| crystal | space group | theory | result |
|---|---|---|---|
| La3ScIn4 | P4/mmm | r²SCAN | DOS at the Fermi level 0.56 per eV per atom |
| orthorhombic AlOCl | Pmmn, orthorhombic | r2SCAN+rVV10 | B0 54 GPa |